Computed values

We ran DFT (PBEsol) on Mg2HgZnSe4 (P-4m2) (remark: without LO-TO splitting) and found that its highest zone-center phonon is 322 cm-1. We ran DFT (PBEsol) on ordered In0.5Al0.5P0.5Sb0.5 (P21/m, #11) (remark: without LO-TO splitting) and found that its highest zone-center phonon is 372 cm-1. When Pd3NaB (P6/mmm, #191) is calculated with PET-OMAD-S (machine-learned potential) (remark: without LO-TO splitting), the highest zone-center phonon is 609 cm-1. We ran r²SCAN+U on TiSc2CoO6 (R3, #146) (remark: without LO-TO splitting) and found that its highest zone-center phonon is 682 cm-1.